{"formula": "Mg3Si2", "sg": "No. 96", "xc": "HSE12s", "mean density of states in a window of roughly ±0.4 eV centred on EF [states/eV per atom]": 0.244}
{"formula": "Na2MnSnO4", "sg": "No. 10", "case": "neutral point defect H_i, 32 atoms per supercell", "xc": "N12", "mean density of states in a window of roughly ±0.4 eV centred on EF [states/eV per atom]": 0.100, "spin polarization around the Fermi energy [%]": -33.75, "total spin moment per cell [μ_B]": 19.7, "highest spin magnetic moment among all atomic sites [μ_B]": 4.374}
{"formula": "SnGe14C", "sg": "P3m1", "xc": "DFT-LDA", "mean density of states in a window of roughly ±0.4 eV centred on EF [states/eV per atom]": 0.091}
{"formula": "In3Al2SbTe6", "sg": "C2/m", "xc": "DFT (PBEsol)", "mean density of states in a window of roughly ±0.4 eV centred on EF [states/eV per atom]": 0.307, "frequency of the highest optical mode at Γ in the computed cell [cm^-1]": 225.6, "formation energy referenced to the R-3m phases of InSbTe2 and InAlTe2 [meV atom⁻¹]": 9.831}
{"formula": "Ni7PdAl4", "sg": "No. 6", "xc": "r2SCAN meta-GGA", "mean density of states in a window of roughly ±0.4 eV centred on EF [states/eV per atom]": 0.574}
{"formula": "ordered TiNiGe0.75Si1.25", "sg": "No. 6", "case": "point defect Co_Ni (site 1 of 4), 1 of 8 replaced", "xc": "vdW-DF2", "mean density of states in a window of roughly ±0.4 eV centred on EF [states/eV per atom]": 0.677}
{"formula": "BaLaAu2Zn2", "sg": "P-3m1", "case": "Ga substituting for Zn, 12.5% Ga", "xc": "TM", "mean density of states in a window of roughly ±0.4 eV centred on EF [states/eV per atom]": 0.751}
{"formula": "AgAl6", "sg": "R-3m", "xc": "DFT (PBEsol)", "mean density of states in a window of roughly ±0.4 eV centred on EF [states/eV per atom]": 0.343}
{"formula": "Pt2Mg3In", "sg": "No. 224", "xc": "r2SCAN meta-GGA", "remark": "doubtful", "mean density of states in a window of roughly ±0.4 eV centred on EF [states/eV per atom]": 0.376, "formation energy referenced to the Fm-3m phases of PtIn2 and PtMg2 [meV atom⁻¹]": -23.14}
{"formula": "W2P3", "sg": "No. 12", "case": "point defect Se_P (site 1 of 3), 1 of 18 replaced", "xc": "HISS", "mean density of states in a window of roughly ±0.4 eV centred on EF [states/eV per atom]": 0.218}
{"formula": "hexagonal iron germanide", "sg": "No. 191", "xc": "optB86b-vdW", "mean density of states in a window of roughly ±0.4 eV centred on EF [states/eV per atom]": 0.898, "spin polarization around the Fermi energy [%]": -54.95, "highest spin magnetic moment among all atomic sites [μ_B]": 1.334, "expt.": "ordered moment = 1.67 μB (hexagonal, for Fe, 4.2 K)"}
{"formula": "Ga2B5N6P", "sg": "No. 160", "case": "biaxially strained by -1% in the (0001) plane", "xc": "DFT (PBEsol)", "mean density of states in a window of roughly ±0.4 eV centred on EF [states/eV per atom]": 0.054, "strain energy [meV atom⁻¹]": 2.623, "avg. in-plane stress (+ = tension) [GPa]": -5.167}
{"formula": "LaGdCo6B4", "sg": "No. 191", "xc": "DFT (PBEsol)", "mean density of states in a window of roughly ±0.4 eV centred on EF [states/eV per atom]": 0.608, "spin polarization around the Fermi energy [%]": 2.23, "isotropic shear modulus μ (Hill approximation) [GPa]": 113.2, "Young's modulus (Voigt–Reuss–Hill average) [GPa]": 289.0, "C11 [GPa]": 378.9, "C12 [GPa]": 105.0}
{"formula": "SnSeS", "sg": "No. 127", "case": "in the PbSeS lattice", "xc": "DFT-LDA", "mean density of states in a window of roughly ±0.4 eV centred on EF [states/eV per atom]": 0.141}
{"formula": "YZrSb", "sg": "No. 139", "xc": "DFT (PBEsol)", "mean density of states in a window of roughly ±0.4 eV centred on EF [states/eV per atom]": 0.884}
{"formula": "ordered In1.5Ga1.5N2As", "sg": "No. 8", "case": "neutral point defect In_Ga (next to 4 N), 36 atoms per supercell", "xc": "DFT (PBEsol)", "mean density of states in a window of roughly ±0.4 eV centred on EF [states/eV per atom]": 0.086}
{"formula": "MnCu4ZnAl2", "sg": "P4/mmm", "xc": "DFT (PBEsol)", "mean density of states in a window of roughly ±0.4 eV centred on EF [states/eV per atom]": 0.382, "spin polarization around the Fermi energy [%]": -19.43, "highest spin magnetic moment among all atomic sites [μ_B]": 3.122}
{"formula": "BaIr2PdGa4", "sg": "No. 166", "xc": "r2SCAN+SOC", "remark": "doubtful", "mean density of states in a window of roughly ±0.4 eV centred on EF [states/eV per atom]": 0.362}
{"formula": "MgTiZn2", "sg": "No. 123", "case": "point defect Li_Zn, 1 of 16 replaced", "xc": "DFT (PBEsol)", "mean density of states in a window of roughly ±0.4 eV centred on EF [states/eV per atom]": 0.587}
{"formula": "La3NTeSe", "sg": "No. 11", "xc": "DFT (PBEsol)", "mean density of states in a window of roughly ±0.4 eV centred on EF [states/eV per atom]": 0.483}
{"formula": "cabriite (Pd2CuSn)", "xc": "r2SCAN-L", "mean density of states in a window of roughly ±0.4 eV centred on EF [states/eV per atom]": 0.460}
{"formula": "Ba2Mg4Sn3Sb", "sg": "No. 115", "xc": "r2SCAN+SOC", "mean density of states in a window of roughly ±0.4 eV centred on EF [states/eV per atom]": 0.204}